Computed values

Sc$_{6}$RuCu$_{5}$ (Cmmm, No. 65) / r2SCAN / unscreened plasma energy of free electrons 4.56 eV / least unscreened plasma energy over polarisations 4.24 eV / lowest plasmon 12.93 eV / sunlight absorbed by an opaque piece 41 % / daylight through a 10 nm film 39 % / width of hyperbolic range 0.00 eV
SrCa$_{2}$Pd$_{9}$ (R$\bar{3}$m, No. 166) / r2SCAN / unscreened plasma energy of free electrons 3.09 eV / least unscreened plasma energy over polarisations 2.40 eV / lowest plasmon 8.60 eV / plasmonic quality −ε1/ε2 at 633 nm 0.35 / sunlight absorbed by an opaque piece 39 % / daylight through a 10 nm film 27 %
Nb$_{3}$ZnN (Cmcm, No. 63) / r2SCAN / unscreened plasma energy of free electrons 3.31 eV / least unscreened plasma energy over polarisations 2.91 eV / lowest plasmon 9.54 eV / sunlight absorbed by an opaque piece 42 % / daylight through a 10 nm film 18 % / width of hyperbolic range 0.00 eV
LaCuGaAl (R3m) / r2SCAN / unscreened plasma energy of free electrons 4.28 eV / least unscreened plasma energy over polarisations 3.10 eV / lowest plasmon 12.88 eV / sunlight absorbed by an opaque piece 47 % / daylight through a 10 nm film 31 % / width of hyperbolic range 0.00 eV